RuIrGa2 (space group Fm-3m) / DFT-HSE06 / unit cell volume (16 atoms) 216.4 Å³
KAlH4 (potassium alanate) (space group I41/a) / DFT-HSE06 / volume of the unit cell (Z = 4) 368.4 Å³
RbCuPdS5 (space group P21/m) / DFT-r2SCAN / conventional cell volume (16 atoms) 356.0 Å³ / volume per atom 22.25 Å³
NbV2W3 (space group Cmmm) / SevenNet-l3i5 (machine-learned potential) / unit cell volume (12 atoms) 187.5 Å³